First-principles data

Crystal & Symmetry & Functional & Result \\
\hline
Zr & Fm-3m & PBEsol & cell volume V (4 atoms) 89.05 Å³ \\
Ba$_4$Cl$_5$F$_3$ & Pm, #6 & r²SCAN+rVV10 & unit-cell volume 301.4 Å³; number of formula units Z 1; volume per atom 25.12 Å³ \\
BaMgF$_4$ (barium magnesium fluoride) & Cmc2$_1$, #36 & PET-MAD-S 1.6 (machine-learned potential) & unit cell volume (24 atoms) 345.8 Å³; volume per atom 14.41 Å³ \\
Ag$_{12}$GaAl$_{11}$Se$_{12}$S$_{12}$ & P1, #1 & r²SCANh & conventional cell volume 1095 Å³; number of atoms in the cell 48 \\
Rb2RuBr6 & Fm-3m & PBEsol & conventional cell volume (36 atoms) 1091 Å³ \\
BiO & C2/m & r²SCAN+rVV10 & unit cell volume 183.4 Å³; number of formula units Z 4 \\
Zr$_5$Mn$_4$Ga & Pmmm, #47 & r²SCAN & volume of the unit cell (10 atoms) 188.0 Å³; volume per atom 18.80 Å³ \\
Ag$_4$C$_4$N$_4$Te$_3$S & Pm, #6 & PET-MAD-S 1.6 (machine-learned potential) & unit-cell volume 387.9 Å³; number of formula units Z 1; volume per atom 24.24 Å³ \\
RaBe$_2$As$_2$ & I4/mmm, #139 & PET-MAD-S 1.6 (machine-learned potential) & unit cell volume (Z = 2) 209.8 Å³ \\
Ag$_2$TaNiSe$_4$ & P-42m, #111 & r²SCAN & volume of the conventional unit cell (8 atoms) 216.6 Å³ \\
TaNbAs$_4$ & Cm, #8 & r²SCAN & unit cell volume 217.6 Å³; number of formula units Z 2 \\
C22H20N6O10Zn & P-1 & r²SCAN+rVV10 & cell volume V 547.5 Å³; number of formula units Z 1 \\
MgCN$_2$ (magnesium cyanamide) & P6$_3$/mmc, #194 & r²SCAN+rVV10 & unit cell volume (Z = 2) 86.00 Å³; volume per atom 10.75 Å³ \\
monoclinic MoO2 & P21/c & rev-vdW-DF2 & cell volume V (12 atoms) 132.5 Å³ \\
CuAlTe$_2$ (copper aluminum telluride) & R3m, #160 & r²SCAN & unit cell volume (hexagonal axes, Z = 3) 330.4 Å³ \\
fluorite MgF2 & Fm-3m & PW91 & unit cell volume (Z = 4) 124.0 Å³ \\